formula & symmetry & functional & result \\
\hline
K₃Bi₂InS₆ & C2/m & r2SCAN+rVV10 & quadrupole coupling size (In) 23.9 MHz; highest NQR line (In) 3.96 MHz \\
MgRuSn₂ & Cmcm & DFT (r2SCAN) & quadrupole coupling size (Ru) 86.4 MHz; highest NQR line (Ru) 25.9 MHz; field gradient Vzz (Sn) -14.9 ×10²¹ V/m²; field gradient's asymmetry (Sn) 0.44 \\
barium copper tin sulfide & P3₁21 & DFT (r2SCAN) & quadrupole coupling size (Cu) 8.34 MHz; highest NQR line (Cu) 4.35 MHz; field gradient Vzz (Sn) 5.67 ×10²¹ V/m²; field gradient's asymmetry (Sn) 0.19 \\
Rb₂CeInBr₆ & P2₁/c & r2SCAN+U & quadrupole coupling size (In) 22.0 MHz; highest NQR line (In) 3.46 MHz \\
InMo6S8 & R-3 & DFT (r2SCAN) & quadrupole coupling size (Mo) 1.13 MHz; highest NQR line (Mo) 0.322 MHz \\
Ca₂MgPd₄Si₃ & P4̄m2 & DFT (r2SCAN) & quadrupole coupling size (Mg) 3.37 MHz; highest NQR line (Mg) 1.01 MHz \\
LaYNiPd & Amm2 & DFT (r2SCAN) & quadrupole coupling size (Pd) 132 MHz; highest NQR line (Pd) 38.0 MHz \\
MgPaPuO₆ & P3̄1c & r2SCAN+U & quadrupole coupling size (O) 1.93 MHz; highest NQR line (O) 0.516 MHz \\
SrNiIrO₆ & P312 & r2SCAN+U & quadrupole coupling size (Ni) 0.646 MHz; highest NQR line (Ni) 0.360 MHz; field gradient Vzz (O) -7.88 ×10²¹ V/m²; field gradient's asymmetry (O) 0.76; quadrupole coupling size (O) 4.88 MHz; highest NQR line (O) 1.34 MHz \\
MgHfPd₂Ga₂ & P3̄m1 & DFT (r2SCAN) & quadrupole coupling size (Hf) 479 MHz; highest NQR line (Hf) 103 MHz; field gradient Vzz (Pd) 10.7 ×10²¹ V/m²; field gradient's asymmetry (Pd) 0.00; quadrupole coupling size (Pd) 170 MHz; highest NQR line (Pd) 51.1 MHz \\
CaScZn2 & P4/mmm & DFT (r2SCAN) & quadrupole coupling size (Sc) 4.28 MHz; highest NQR line (Sc) 0.916 MHz; field gradient Vzz (Zn) 3.31 ×10²¹ V/m²; field gradient's asymmetry (Zn) 0.75; quadrupole coupling size (Zn) 9.76 MHz; highest NQR line (Zn) 2.69 MHz \\
kesterite Ag2ZnGeS4 & I-4 & DFT (r2SCAN) & quadrupole coupling size (Ge) 0.114 MHz; highest NQR line (Ge) 0.019 MHz; field gradient Vzz (S) 12.8 ×10²¹ V/m²; field gradient's asymmetry (S) 0.37; quadrupole coupling size (S) 21.5 MHz; highest NQR line (S) 11.0 MHz \\